Calculations on neutral H at an interstitial site in RbMnP in P4/nmm (supercell of 24 atoms) with DFT-PBEsol yield a largest shift of a host atom of 0.118 Å.